Computed values

MgAuP in P4/nmm was studied in r²SCAN, where its volume of the conventional unit cell equals 106.9 Å³ and its number of atoms in the cell equals 6. Within r²SCAN, TiNb2Ru3 in P4/mmm is found to have a volume of the unit cell (Z = 1) of 91.87 Å³. Within SOGGA, LaAg4In in Cmmm is found to have a unit cell volume (12 atoms) of 250.5 Å³. Within r²SCAN+rVV10, Cs4PbCl6 in R-3c is found to have a unit cell volume (hexagonal axes, 66 atoms) of 2440 Å³. KBeSb in P-6m2 was studied in PET-MAD-S 1.6+D3(BJ) (machine-learned potential), where its unit cell volume equals 81.32 Å³ and its number of formula units Z equals 1. Within r²SCAN+SOC, Pb2Zn2STe2Se in Pm is found to have a unit cell volume (8 atoms) of 235.3 Å³. Within PET-OMat-S (machine-learned potential), In2Ga2AlSb5 in R3m is found to have a cell volume (hexagonal axes, 30 atoms) of 980.3 Å³. Within r²SCAN+rVV10, Sc5Cl8 in C2/m is found to have a unit cell volume (26 atoms) of 608.1 Å³. Within PET-OMAD-S (machine-learned potential), TiHf2TaSi4 in Pmmm is found to have a unit cell volume (Z = 1) of 128.2 Å³ and a volume per atom of 16.03 Å³. Within HSE06, orthorhombic I is found to have a cell volume V (8 atoms) of 388.5 Å³. Within SevenNet-l3i5 (machine-learned potential), Ca3CdF8 in Cmmm is found to have a unit cell volume (24 atoms) of 334.8 Å³ and a volume per atom of 13.95 Å³. Within GGA-PBEsol, IrNi3Cu3 in I4mm is found to have a unit cell volume of 160.4 Å³, a number of formula units Z of 2 and a volume per atom of 11.46 Å³. Within r²SCAN, Sr2TaO3N in Immm is found to have a conventional cell volume (14 atoms) of 205.5 Å³. La3ZnO in Cmcm was studied in r²SCAN, where its conventional cell volume (Z = 4) equals 503.6 Å³. YAl2Si2 in P-3m1 was studied in r²SCAN, where its volume of the conventional unit cell equals 99.94 Å³ and its number of atoms in the cell equals 5. ZrHCl2 in Cmcm was studied in r²SCAN+rVV10, where its unit cell volume equals 364.6 Å³ and its number of atoms in the cell equals 16. K2LiBi in Cmcm was studied in r²SCAN+rVV10, where its volume of the unit cell equals 586.1 Å³ and its number of atoms in the cell equals 16. VMnCoPt in P-1 was studied in GGA-PBEsol (remark: doubtful), where its unit cell volume equals 48.52 Å³ and its number of atoms in the cell equals 4. Within GGA-PBEsol, CoPd2Ni in P3m1 is found to have a unit-cell volume of 50.90 Å³ and a number of formula units Z of 1. AgTe3 in Im-3m was studied in r²SCAN, where its cell volume V (Z = 2) equals 228.4 Å³ and its volume per atom equals 28.55 Å³. BaMgCu2V2O8 in P-3 was studied in SCAN+rVV10, where its cell volume V (14 atoms) equals 170.4 Å³ and its volume per atom equals 12.17 Å³. Within GGA-PBEsol, beta-Y2Si2O7 in C2/m is found to have a volume of the conventional unit cell of 284.9 Å³, a number of atoms in the cell of 22 and a volume per atom of 12.95 Å³. Within r²SCAN+SOC, TiTaAlC in P63mc is found to have a unit cell volume (8 atoms) of 112.0 Å³. CoPt2Si6 in Immm was studied in GGA-PBE, where its volume of the conventional unit cell (Z = 2) equals 272.8 Å³. hexagonal La2O3 in P-3m1 was studied in r²SCAN, where its conventional cell volume equals 81.90 Å³ and its number of atoms in the cell equals 5. Within r²SCAN, Cu3SbS4 in I-43m is found to have a volume of the unit cell (Z = 2) of 287.2 Å³. Within r²SCAN, eulytine (Bi4Si3O12) is found to have a unit cell volume of 1096 Å³ and a number of formula units Z of 4. Within GGA-PBEsol, K2AuAgS2 in C2/m is found to have a unit cell volume (Z = 2) of 366.5 Å³ and a volume per atom of 30.54 Å³. Within r²SCAN, LaNiRhSi2 in P4/nmm is found to have a unit cell volume (10 atoms) of 166.9 Å³. Within r²SCAN, PdSn2 in I41/acd is found to have a unit cell volume (Z = 16) of 1048 Å³. AlInN2 in R3m was studied in GGA-PBEsol, where its unit cell volume (hexagonal axes) equals 154.7 Å³ and its number of atoms in the cell equals 12. Within PBE+D3(BJ), SnS2 in Fd-3m is found to have a unit cell volume of 1119 Å³ and a number of formula units Z of 16.